{"compound": "ordered CdSnAs0.5P1.5", "space_group": "C2, monoclinic", "system": "point defect In(Cd)", "method": "r2SCAN+rVV10 with HSE06 band edges", "transition level ε(+1/0) measured from the VBM [eV]": 0.96, "transition level ε(+1/0) measured down from the CBM [eV]": 0.01}
{"compound": "In2GaBAs4", "space_group": "Pmm2, orthorhombic", "method": "PET-OMAD-S (machine-learned potential)", "formation energy per atom [eV/atom]": -0.02}
{"compound": "V2FePtN", "space_group": "P4/mmm", "method": "r2SCAN", "Fermi-level DOS including spin-orbit effects [per eV per atom]": 0.76, "binding energy per atom relative to free atoms (SOC included) [eV/atom]": 5.44}
{"compound": "stack of two Cu2WS4 monolayers", "method": "r2SCAN+rVV10", "normal stiffness Kn [GPa/nm]": 53.9, "in-plane interlayer spring constant per unit area (k∥) [GPa/nm]": 24.4, "spacing between the closest atomic planes of the two layers [Å]": 2.505}
{"compound": "La-Zr-Zn compound LaZrZn17", "space_group": "R3m, rhombohedral", "method": "r2SCAN", "remark": "metallic, and in good metals electrons carry most of the heat", "ratio of bulk to shear moduli (K/G)": 1.52, "longitudinal elastic wave velocity (vl) [km/s]": 4.94, "transverse elastic wave velocity vt [km/s]": 2.92, "average elastic wave velocity vm [km/s]": 3.24, "Debye temperature TD [K]": 387, "minimum lattice contribution to the thermal conductivity [W/mK]": 0.97}
{"compound": "CaNi2SiP", "space_group": "P4/nmm, tetragonal", "method": "r2SCAN", "maximum ρλ over the transport axes [×10⁻¹⁶ Ω m²]": 11.6}
{"compound": "strontium copper zirconium selenide Sr2Cu2ZrSe5", "space_group": "C2/m, monoclinic", "method": "r2SCAN", "linear pressure coefficient of Eg [meV/GPa]": -40.7, "calculated volume deformation potential of the band gap aV [eV]": 2.09, "calculated change in the smallest direct energy gap per unit volumetric strain [eV]": 1.50, "K [GPa]": 51.3}
{"compound": "BiSbTe3", "space_group": "P2/m, monoclinic", "system": "point defect H(i)", "method": "HSE06", "transition level ε(+1/-1) measured from the VBM [eV]": 0.54, "transition level ε(+1/-1) measured down from the CBM [eV]": 0.10}